Computed values

β-Cl₄Th was studied in r2SCAN, where its unit cell volume equals 554.4 Å³ and its number of atoms in the cell equals 20. Within PET-MAD-S 1.6 (machine-learned potential), AlBGa₄P₆ in P3m1, #156 is found to have a volume of the unit cell of 225.4 Å³ and a number of atoms in the cell of 12. IrRu₆ in R3̄m, #166 was studied in r²SCAN+rVV10, where its volume of the unit cell (hexagonal axes) equals 284.3 Å³, its number of atoms in the cell equals 21 and its volume per atom equals 13.54 Å³. Within LDA, Cu₂NiSn in F4̄3m, #216 is found to have a conventional cell volume of 206.7 Å³ and a number of atoms in the cell of 16. Within revPBE, CrSi in P2₁3, #198 is found to have a cell volume V of 98.48 Å³, a number of atoms in the cell of 8 and a volume per atom of 12.31 Å³. Sr2GeO4 in Fddd was studied in PET-OMAD-S+D3(BJ) (machine-learned potential), where its unit-cell volume (56 atoms) equals 865.9 Å³ and its volume per atom equals 15.46 Å³. Within PET-OMAD-S (machine-learned potential), LaTaNbAu2 in I-4m2 is found to have a volume of the unit cell (10 atoms) of 212.0 Å³ and a volume per atom of 21.20 Å³. Within PBEsol, CePPd in P6₃/mmc, #194 is found to have a unit cell volume (Z = 2) of 115.6 Å³. Within PBEsol, Na2AlGaS4 in I-42m is found to have a unit cell volume of 312.2 Å³ and a number of formula units Z of 2. Hg2Zn5Te7 in I-4m2 was studied in r2SCAN, where its cell volume equals 852.3 Å³ and its number of formula units Z equals 2. Within r2SCAN, LaRu2Al2B in P4/mmm is found to have a unit cell volume (6 atoms) of 100.9 Å³. Within PBE, 1T-S₂V is found to have a unit cell volume (3 atoms) of 59.70 Å³. AsBInN in P3m1, #156 was studied in PBE, where its unit cell volume (4 atoms) equals 61.25 Å³ and its volume per atom equals 15.31 Å³. Cd₅Mg₂Te₇ in R3m, #160 was studied in HSE06, where its unit-cell volume (hexagonal axes) equals 1464 Å³ and its number of formula units Z equals 3. Within r2SCAN, CaIn₂Ni₂ in I4/mmm, #139 is found to have a unit-cell volume of 196.5 Å³ and a number of atoms in the cell of 10. AlGaTe₃ in Cc, #9 was studied in r²SCAN+rVV10, where its unit cell volume equals 629.6 Å³ and its number of formula units Z equals 4. Within PBE, O₈Si₃Sn in Pmm2, #25 is found to have a unit cell volume of 220.0 Å³, a number of formula units Z of 2 and a volume per atom of 9.165 Å³. Ge₇Pb₄Sn in P3m1, #156 was studied in PBEsol, where its volume of the conventional unit cell equals 353.1 Å³ and its number of formula units Z equals 1. Within vdW-DF3-opt2, Co₃Ti₄W in P4/mmm, #123 is found to have a cell volume (Z = 1) of 108.4 Å³. MgPd2In in Fm-3m was studied in r2SCAN, where its volume of the unit cell (16 atoms) equals 265.3 Å³. Within HSE06+D3(BJ), C5H12Cl2N4OZn in P-1 is found to have a volume of the unit cell of 529.5 Å³ and a number of formula units Z of 2. Cu₃MgY₃ in Cmcm, #63 was studied in r2SCAN, where its unit cell volume equals 602.8 Å³ and its number of atoms in the cell equals 28. Within r2SCAN, BeO₄Se in I4̄, #82 is found to have a unit-cell volume (12 atoms) of 154.3 Å³. Within r²SCAN+rVV10, Au₂O₄ScY in P2/m, #10 is found to have a unit-cell volume (Z = 1) of 119.5 Å³. Al₃BW₈ in P422, #89 was studied in r2SCAN, where its cell volume equals 174.0 Å³ and its number of formula units Z equals 1. β-Mn₂O₇V₂ was studied in PBE+U, where its cell volume (Z = 2) equals 292.8 Å³. Li3TaS3Te in R3m was studied in r2SCAN, where its conventional cell volume (hexagonal axes) equals 710.1 Å³ and its number of atoms in the cell equals 24. Within r2SCAN, CrNa₂S₂ in Ibam, #72 is found to have a volume of the conventional unit cell of 425.0 Å³ and a number of atoms in the cell of 20. Nb₂Ni₁₄Ta₂TeTi in I4̄m2, #119 was studied in r2SCAN, where its conventional cell volume equals 1054 Å³ and its number of formula units Z equals 4. Within PBEsol, CoFeInTi in F4̄3m, #216 is found to have a volume of the conventional unit cell of 212.8 Å³ and a number of formula units Z of 4. Within r²SCAN+U, CuNi2(PO4)2 in P-1 is found to have a unit-cell volume of 142.1 Å³ and a number of formula units Z of 1. Within PBEsol, AuInLiY in F4̄3m, #216 is found to have a unit cell volume (16 atoms) of 309.0 Å³.